Compound, Space group, Functional, Result
monoclinic CuTlCsCl₆, "C2, monoclinic", r²SCAN+U+rVV10, atomic volume 31.5 Å³ per atom
rhombohedral PrNaS₂, "R-3m, rhombohedral", r²SCAN, S quadrupolar coupling magnitude 0.102 MHz; maximum sulfur nuclear quadrupole resonance (NQR) frequency 0.051 MHz
monoclinic CuSbTe, "C2/c, monoclinic", PET-OMat-S (machine-learned potential), lowest ω_opt(Γ) (< 0 if imaginary) 32.19 cm⁻¹
Sr3Pd2Au9, Immm, r²SCAN, Pd-site Vzz -2.79 ×10²¹ V/m²; Pd quadrupolar coupling magnitude 44.5 MHz; maximum palladium nuclear quadrupole resonance (NQR) frequency 13.3 MHz